DFT results

| compound | symmetry | functional | result | observed |
|---|---|---|---|---|
| Tl₂PbSb | P4/nmm, no. 129 | PBEsol, quasi-harmonic to first order | average linear thermal expansion coefficient at 300 K (PBEsol) 26.9 ppm/K; Grüneisen γ (PBEsol, 300 K) 2.15; isochoric thermal pressure coefficient at 300 K calculated with the PBEsol functional 3.08 MPa/K | - |
| Al4CS4 | I-4 | PBEsol, quasi-harmonic to first order | average linear thermal expansion coefficient at 300 K (PBEsol) 5.6 ppm/K; linear thermal expansivity α averaged from 300 K to 1000 K using the PBEsol functional 6.9 ppm/K; Grüneisen γ (PBEsol, 300 K) 0.60; isochoric thermal pressure coefficient at 300 K calculated with the PBEsol functional 1.09 MPa/K | - |
| NaHoO₂ | R3̄m, no. 166 | PBEsol, quasi-harmonic to first order | average linear thermal expansion coefficient at 300 K (PBEsol) 15.7 ppm/K; Grüneisen γ (PBEsol, 300 K) 1.50; a-axis thermal expansion coefficient at 300 K (PBEsol) 10.6 ppm/K; b-axis coefficient of thermal expansion α_b at 300 K calculated with PBEsol 10.6 ppm/K; axial thermal expansivity in the c direction at 300 K from DFT-PBEsol 25.9 ppm/K | - |
| NaLa₃S₄ | Pm3̄m, no. 221 | PBEsol, quasi-harmonic to first order | average linear thermal expansion coefficient at 300 K (PBEsol) 10.3 ppm/K; linear thermal expansivity α averaged from 300 K to 1000 K using the PBEsol functional 10.9 ppm/K; Grüneisen γ (PBEsol, 300 K) 1.45; isochoric thermal pressure coefficient at 300 K calculated with the PBEsol functional 2.34 MPa/K | - |
| LiPd₂Ga₃ | P3̄m1, no. 164 | PBEsol, quasi-harmonic to first order | average linear thermal expansion coefficient at 300 K (PBEsol) 18.7 ppm/K; Grüneisen γ (PBEsol, 300 K) 2.30; isochoric thermal pressure coefficient at 300 K calculated with the PBEsol functional 6.29 MPa/K | - |
| ThRu2P2 | P-3m1 | PBEsol, quasi-harmonic to first order | average linear thermal expansion coefficient at 300 K (PBEsol) 5.7 ppm/K; linear thermal expansivity α averaged from 300 K to 1000 K using the PBEsol functional 6.2 ppm/K; Grüneisen γ (PBEsol, 300 K) 1.43; isochoric thermal pressure coefficient at 300 K calculated with the PBEsol functional 3.06 MPa/K | - |
| PaPtIn | F4̄3m, no. 216 | PBEsol, quasi-harmonic to first order | average linear thermal expansion coefficient at 300 K (PBEsol) 8.3 ppm/K; linear thermal expansivity α averaged from 300 K to 1000 K using the PBEsol functional 8.7 ppm/K; Grüneisen γ (PBEsol, 300 K) 1.84; isochoric thermal pressure coefficient at 300 K calculated with the PBEsol functional 3.18 MPa/K | - |
| tungsten aluminum boride MAB phase | - | PBEsol, quasi-harmonic to first order | average linear thermal expansion coefficient at 300 K (PBEsol) 6.8 ppm/K; linear thermal expansivity α averaged from 300 K to 1000 K using the PBEsol functional 8.0 ppm/K; Grüneisen γ (PBEsol, 300 K) 1.68; isochoric thermal pressure coefficient at 300 K calculated with the PBEsol functional 4.72 MPa/K | - |
| YAlSi | P6̄m2, no. 187 | PBEsol, quasi-harmonic to first order | average linear thermal expansion coefficient at 300 K (PBEsol) 11.3 ppm/K; linear thermal expansivity α averaged from 300 K to 1000 K using the PBEsol functional 12.3 ppm/K; Grüneisen γ (PBEsol, 300 K) 1.51 | - |
| MgVFe₄Si₂ | P4/mmm, no. 123 | PBEsol, quasi-harmonic to first order | average linear thermal expansion coefficient at 300 K (PBEsol) 8.6 ppm/K; linear thermal expansivity α averaged from 300 K to 1000 K using the PBEsol functional 9.6 ppm/K; Grüneisen γ (PBEsol, 300 K) 1.73; isochoric thermal pressure coefficient at 300 K calculated with the PBEsol functional 5.68 MPa/K | - |
| SrAu₄Cd₂ | I4/mmm, no. 139 | PBEsol, quasi-harmonic to first order | average linear thermal expansion coefficient at 300 K (PBEsol) 19.0 ppm/K; Grüneisen γ (PBEsol, 300 K) 2.64; isochoric thermal pressure coefficient at 300 K calculated with the PBEsol functional 5.29 MPa/K | - |
| Y₂RhB₆ | Pmma, no. 51 | PBEsol, quasi-harmonic to first order | average linear thermal expansion coefficient at 300 K (PBEsol) 7.1 ppm/K; linear thermal expansivity α averaged from 300 K to 1000 K using the PBEsol functional 8.9 ppm/K; Grüneisen γ (PBEsol, 300 K) 1.52; isochoric thermal pressure coefficient at 300 K calculated with the PBEsol functional 4.14 MPa/K | - |
| AcB2C2 | P4/mbm | PBEsol, quasi-harmonic to first order | average linear thermal expansion coefficient at 300 K (PBEsol) 4.7 ppm/K; linear thermal expansivity α averaged from 300 K to 1000 K using the PBEsol functional 5.9 ppm/K; Grüneisen γ (PBEsol, 300 K) 1.04 | - |
| Tm4RhHg3 | P4/mmm | PBEsol, quasi-harmonic to first order | average linear thermal expansion coefficient at 300 K (PBEsol) 15.8 ppm/K; linear thermal expansivity α averaged from 300 K to 1000 K using the PBEsol functional 16.0 ppm/K; Grüneisen γ (PBEsol, 300 K) 2.28; isochoric thermal pressure coefficient at 300 K calculated with the PBEsol functional 4.27 MPa/K | - |
| niobium tin carbide MAX phase | - | PBEsol, quasi-harmonic to first order | average linear thermal expansion coefficient at 300 K (PBEsol) 6.9 ppm/K; linear thermal expansivity α averaged from 300 K to 1000 K using the PBEsol functional 7.6 ppm/K; Grüneisen γ (PBEsol, 300 K) 1.60 | linear thermal expansion coefficient 9.3 10⁻⁶/K (average over a and c axes, high-temperature diffraction) |
| ScMg₄Rh₆P₆ | Im3̄m, no. 229 | PBEsol, quasi-harmonic to first order | average linear thermal expansion coefficient at 300 K (PBEsol) 9.3 ppm/K; linear thermal expansivity α averaged from 300 K to 1000 K using the PBEsol functional 10.0 ppm/K; Grüneisen γ (PBEsol, 300 K) 1.58; isochoric thermal pressure coefficient at 300 K calculated with the PBEsol functional 3.97 MPa/K | - |